Task: estimate the r2SCAN with HSE06 band edges result for the point defect V_O in Pb₃GeO₅ (P2₁) (site 2a at 0.12 0.69 0.89).
Answer: (2-/-) double acceptor level above the valence band 3.14 eV and (2-/-) double acceptor level below the conduction band 0.16 eV

Q: What does HSE06 give for the point defect Sᵢ in ordered ZnSe₀.₇₅S₀.₂₅ (R3m)?
A: The (0/+) donor level above the valence band is 0.17 eV, the (0/+) donor level below the conduction band is 2.30 eV, the (2-/0) transition level above the valence band is 2.45 eV and the (2-/0) transition level below the conduction band is 0.02 eV.

Task: estimate the r2SCAN result for a vanadium substitutional on Al in a-Al₄₀O₆₀ (mean over sites) (remark: the same calculation in HSE06 failed its lab check; a learned potential made the glass).
Answer: (+/2+) double donor level above the valence band 0.56 eV, (0/+) donor level above the valence band 1.88 eV and (-/0) acceptor level above the valence band 3.93 eV

Task: estimate the r2SCAN with HSE06 band edges result for the point defect V_Ge in AlGeP (P3m1) (site 1c at 2/3 1/3 0.65) (remark: further charges may be stable).
Answer: (-/0) acceptor level above the valence band 0.74 eV, (-/0) acceptor level below the conduction band 0.54 eV, (2-/-) double acceptor level above the valence band 1.24 eV and (2-/-) double acceptor level below the conduction band 0.05 eV

Q: What does r2SCAN with HSE06 band edges give for the point defect Sr_Mg in SrMg₃SiN₄ (I4₁/a) (site 16f at 0.03 0.4 0.06)?
A: The (0/+) donor level above the valence band is 0.81 eV and the (0/+) donor level below the conduction band is 2.96 eV.

Task: estimate the DD-RSH-CAM result for Li on Sr's site in Ba3SrO4 (Cmmm) (remark: further charges may be stable).
Answer: (-/+) transition level above the valence band 1.41 eV and (-/+) transition level below the conduction band 3.31 eV

Task: estimate the r2SCAN result for the point defect V_As in gallium monoarsenide (remark: v_As can rearrange into a lower defect).
Answer: (+/3+) transition level above the valence band -0.16 eV and (-/+) transition level above the valence band 0.56 eV

Task: estimate the DD-RSH-CAM result for the point defect V_Zn in ZnInAsTe (R3m) (remark: further charges may be stable).
Answer: (2-/2+) transition level above the valence band 0.23 eV and (2-/2+) transition level below the conduction band 0.98 eV

Q: What does HSE06 give for the point defect C_Sb in TmPtSb (F4̄3m) (remark: 4f levels left out)?
A: The (-/0) acceptor level above the valence band is 0.01 eV and the (-/0) acceptor level below the conduction band is 0.60 eV.

Q: What does DD-RSH-CAM give for the point defect Sn_Bi in Bi₂MgO₄ (C2/m)?
A: The (-/+) transition level above the valence band is 2.76 eV and the (-/+) transition level below the conduction band is 1.31 eV.

Q: What does r2SCAN with HSE06 band edges give for the point defect La_Sr in orthorhombic distrontium silicide (site 4c at 0.15 0.25 0.58) (remark: further charges may be stable)?
A: The (0/+) donor level above the valence band is 0.81 eV and the (0/+) donor level below the conduction band is 0.01 eV.

Task: estimate the DD-RSH-CAM result for the point defect Sc_Zr in caesium hexafluorozirconate (P3̄m1) (remark: further charges may be stable).
Answer: (-/0) acceptor level above the valence band 4.76 eV and (-/0) acceptor level below the conduction band 8.54 eV

Task: estimate the r2SCAN with HSE06 band edges result for the point defect O_As in chalcopyrite BeGeAs₂.
Answer: (-/0) acceptor level above the valence band 0.57 eV, (-/0) acceptor level below the conduction band 0.72 eV, (2-/-) double acceptor level above the valence band 0.92 eV and (2-/-) double acceptor level below the conduction band 0.37 eV

Q: What does r2SCAN+rVV10 with HSE06 band edges give for the point defect V_S in ordered BaSe₀.₅S₀.₅ (R3̄m) (remark: further charges may be stable)?
A: The (+/2+) double donor level above the valence band is 1.53 eV, the (+/2+) double donor level below the conduction band is 1.37 eV, the (0/+) donor level above the valence band is 2.81 eV and the (0/+) donor level below the conduction band is 0.09 eV.

Task: estimate the HSE06 result for the point defect Mo_Zn in Zn₃Mo₂O₉ (P2₁/m) (site 2e at 0.35 0.25 0.2) (remark: further charges may be stable).
Answer: (3+/4+) transition level above the valence band 0.22 eV, (3+/4+) transition level below the conduction band 4.27 eV, (2+/3+) triple donor level above the valence band 1.12 eV, (2+/3+) triple donor level below the conduction band 3.37 eV, (+/2+) double donor level above the valence band 2.36 eV and (+/2+) double donor level below the conduction band 2.13 eV

Task: estimate the r2SCAN+rVV10 with HSE06 band edges result for the point defect B_C in pentacene (P2₁) (site 2a at 0.18 0.66 0.23).
Answer: (-/0) acceptor level above the valence band 1.12 eV and (-/0) acceptor level below the conduction band 1.84 eV